Simulation summary

With LDA, we obtain for Sn₄PtNiFe₂Nb₄ (space group I-4) (remark: doubtful: it includes the strain energy of another functional's geometry) an enthalpy of formation of -0.34 eV atom⁻¹. Calculations on the potassium sodium lanthanum fluoride K₂NaLaF₆ (space group I4/m) (+0.75% equibiaxial strain in (001)) with M05 yield a computed minimum vertical band gap of 9.219 eV. Calculations on Y₈IrIn₂ intermetallic (space group C2/m) with r2SCAN yield an unscreened Drude plasma energy of 1.69 eV, a smallest principal Drude plasma energy ħω_p of 1.59 eV, a lowest-energy plasmon of 12.45 eV, a quasi-static Q_LSPR (−ε1/ε2) at 633 nm of 0.14, an absorptance averaged over the solar spectrum in the opaque limit of 45 % and a luminous transmittance of a 10 nm thick film of 30 %. Calculations on La3P2Se (space group Immm) with r2SCAN+rVV10 yield an occupation n_5d per La atom of 2.0, an occupation n_4f per La atom of 0.2, a lanthanum 4f band centre (filled states only, Fermi level at zero) of -2.32 eV, an occupation n_3p per P atom of 3.8, a phosphorus 3p band centre (filled states only, Fermi level at zero) of -2.47 eV and an occupation n_4p per Se atom of 4.5. Calculations on TeI₄ (space group P-1) with r2SCAN+rVV10 yield a computed VBM–CBM gap of 1.77 eV. With r2SCAN, we obtain for Sc2Ni (space group Pnma) a nearest-neighbour Sc–Ni distance of 2.51 Å. With r2SCAN, we obtain for Sc5CoZn4 (space group P4/mmm) a bulk elastic modulus of 85 GPa. Calculations on CsBa2Cr2F11 (space group I4/mmm) with r2SCAN+U yield an average Bader charge of Cs of 0.95 e, an average Bader charge of Ba of 1.75 e, an average Bader charge of Cr of 2.04 e and an average Bader charge of F of -0.77 e.